Simulation summary

DFT-r2SCAN gives Pr2Tl (Pmmn) a total m$_{s}$ (with SOC, excl. 4f) of 0.94 μB per formula unit.